- calcium peroxide (#139): r²SCAN conventional cell volume 72.37 Å³, number of formula units Z 2
- MgY3N (#221): HSE06 conventional cell volume (5 atoms) 116.2 Å³, volume per atom 23.25 Å³
- RbAgSb2S4 (C2): PBEsol conventional cell volume (16 atoms) 469.9 Å³
- Hg4SSe2Te (#160): PET-MAD-S 1.6 (machine-learned potential) conventional cell volume (hexagonal axes) 725.2 Å³, number of formula units Z 3, volume per atom 30.22 Å³
- Hf3Ni2Rh2As4 (Pm): r²SCAN conventional cell volume (Z = 1) 181.8 Å³
- Ti5Si (#65): MACE-MPA-0 (machine-learned potential) conventional cell volume (Z = 2) 193.1 Å³, volume per atom 16.09 Å³
- Sc2NiCu3 (#166): r²SCAN conventional cell volume (hexagonal axes, 18 atoms) 259.0 Å³, volume per atom 14.39 Å³
- InAl3Sb4 (Pmm2): PET-MAD-S 1.6 (machine-learned potential) conventional cell volume 246.2 Å³, number of formula units Z 1
- rock-salt AlP (Fm-3m): HSE06 conventional cell volume 127.3 Å³, number of formula units Z 4
- Ge3As4 (#220): PET-OMat-S (machine-learned potential) conventional cell volume 661.1 Å³, number of atoms in the cell 28
- Mg2Zn3S4Te (R3m): BLYP+D3 conventional cell volume (hexagonal axes, 30 atoms) 690.1 Å³, volume per atom 23.00 Å³
- NaAlS2 (#5): LDA conventional cell volume (Z = 4) 491.6 Å³
- Ba4TeO3 (Pm-3m): PBEsol conventional cell volume 222.3 Å³, number of atoms in the cell 8
- MnPt4Cu4 (I4/mmm): r²SCAN conventional cell volume 243.7 Å³, number of atoms in the cell 18
- calcium titanium oxide (#87): r²SCAN conventional cell volume 565.7 Å³, number of atoms in the cell 40
- Rb3YAc2O6 (#12): r²SCAN conventional cell volume 477.1 Å³, number of atoms in the cell 24, volume per atom 19.88 Å³
- Si3C (#44): Tersoff (force field) conventional cell volume (16 atoms) 229.4 Å³, volume per atom 14.34 Å³
- YTi4N5 (#166): r²SCAN conventional cell volume (hexagonal axes) 310.8 Å³, number of formula units Z 3
- iron(III) oxide (#15): r2SCAN+U conventional cell volume (Z = 16) 874.4 Å³, volume per atom 10.93 Å³
- AuZrAsO5 (#15): vdW-DF3-opt1 conventional cell volume (Z = 4) 473.2 Å³
- Cr2S2O9 (#43): PBE+U conventional cell volume (Z = 8) 1423 Å³, volume per atom 13.68 Å³
- AuSe (C2/c): TM conventional cell volume 173.0 Å³, number of formula units Z 4, volume per atom 21.63 Å³
- Ti2ZrSiGe5 (#5): PET-OMAD-S (machine-learned potential) conventional cell volume 288.0 Å³, number of formula units Z 2, volume per atom 16.00 Å³
- Cs6Te2S (I4/mmm): r2SCAN+rVV10 conventional cell volume 952.6 Å³, number of formula units Z 2